{"compound": "Nb0.5Y0.5B2", "space_group": "P6/mmm", "system": "random alloy", "method": "r²SCAN", "mixing energy [meV atom⁻¹]": -41.4, "mixing enthalpy interaction parameter [eV per shared site]": -0.497, "crystal density [g cm⁻³]": 5.96, "relative volume deviation from Vegard's law [%]": -1.7}
{"compound": "Cu3Sb0.75As0.25S4", "space_group": "I-42m", "system": "random alloy", "method": "r²SCAN", "remark": "The semilocal gap was 0.08 eV narrower at other k-points than at the end members' valleys, so the gap is too wide by about that", "mixing energy [meV atom⁻¹]": 1.9, "mixing enthalpy interaction parameter [eV per shared site]": 0.080, "crystal density [g cm⁻³]": 4.67, "relative volume deviation from Vegard's law [%]": 0.0}
{"compound": "CuAl₀.₇₅In₀.₂₅Se₂", "space_group": "No. 122", "system": "randomly substituted solid solution", "method": "r²SCAN", "mixing energy [meV atom⁻¹]": 5.1, "mixing enthalpy interaction parameter [eV per shared site]": 0.108, "crystal density [g cm⁻³]": 5.03, "relative volume deviation from Vegard's law [%]": 0.0}
{"compound": "WS1.485Te0.515", "space_group": "R3m", "system": "random alloy", "method": "r²SCAN+rVV10", "mixing energy [meV atom⁻¹]": 27.4, "mixing enthalpy interaction parameter [eV per shared site]": 0.215, "crystal density [g cm⁻³]": 7.94, "relative volume deviation from Vegard's law [%]": 3.9}
{"compound": "V₀.₅Nb₀.₅B₂", "space_group": "No. 191", "system": "randomly substituted solid solution", "method": "r²SCAN", "mixing energy [meV atom⁻¹]": 30.4, "mixing enthalpy interaction parameter [eV per shared site]": 0.365, "crystal density [g cm⁻³]": 6.05, "relative volume deviation from Vegard's law [%]": 1.0}
{"compound": "Cu₀.₂₅₄Au₀.₇₄₆", "space_group": "No. 225", "system": "randomly substituted solid solution", "method": "r²SCAN", "mixing energy [meV atom⁻¹]": -6.2, "mixing enthalpy interaction parameter [eV per shared site]": -0.033, "crystal density [g cm⁻³]": 16.74, "relative volume deviation from Vegard's law [%]": 2.2}
{"compound": "Ag3Sn0.75Sb0.25", "space_group": "Pmmn", "system": "random alloy", "method": "r²SCAN", "mixing energy [meV atom⁻¹]": -2.4, "mixing enthalpy interaction parameter [eV per shared site]": -0.051, "crystal density [g cm⁻³]": 9.69, "relative volume deviation from Vegard's law [%]": 0.0}
{"compound": "Cu₂HgSiSe₂S₂", "space_group": "No. 31", "system": "randomly substituted solid solution", "method": "r²SCAN", "mixing energy [meV atom⁻¹]": 6.5, "mixing enthalpy interaction parameter [eV per shared site]": 0.052, "crystal density [g cm⁻³]": 5.76, "relative volume deviation from Vegard's law [%]": 0.0}